When the dilute limit of Sn doping in La5Ru3Al2 (I213) is calculated with r²SCAN (remark: it replaces Al; with a chemical potential of -1.09 eV for the replaced atom), the heat of solution ΔH_sol from the pure element is -1.50 eV.
We ran r²SCAN on the dilute limit of Mn doping in Nb3B4 (Immm) (remark: it replaces Nb; with a chemical potential of -1.2 eV for the replaced atom) and found that its heat of solution ΔH_sol from the pure element is 0.15 eV.
When dilute Y substituting for Mo (Y_Mo) in tetragonal Mo2N is calculated with r²SCAN (remark: with a chemical potential of 0.0 eV for the replaced atom), the heat of solution ΔH_sol from the pure element is -1.04 eV.
When dilute B substituting for Si (B_Si) in Hf3Si2 (P4/mbm) is calculated with r²SCAN (remark: with a chemical potential of -1.33 eV for the replaced atom), the heat of solution ΔH_sol from the pure element is -0.05 eV.
We ran r²SCAN on the dilute limit of As doping in SrRh2Ga2 (Fddd) (remark: it replaces Ga; with a chemical potential of -1.39 eV for the replaced atom) and found that its heat of solution ΔH_sol from the pure element is -1.76 eV.
We ran r²SCAN on a dilute As solute in Y3Rh2Si3 (Cmcm) (remark: it replaces Si; with a chemical potential of -1.31 eV for the replaced atom) and found that its heat of solution ΔH_sol from the pure element is -2.44 eV.
We ran r²SCAN on a dilute Al solute in ScB12 (Fm-3m) (remark: it replaces Sc; with a chemical potential of -2.95 eV for the replaced atom) and found that its heat of solution ΔH_sol from the pure element is 1.90 eV.
When the dilute limit of Au doping in γ-TiAl is calculated with r²SCAN (remark: it replaces Al; with a chemical potential of -0.74 eV for the replaced atom), the heat of solution ΔH_sol from the pure element is -1.01 eV.
We ran r²SCAN on a dilute Sn solute in YNi12B6 (R-3m) (remark: it replaces Ni; with a chemical potential of -0.29 eV for the replaced atom) and found that its heat of solution ΔH_sol from the pure element is 1.59 eV.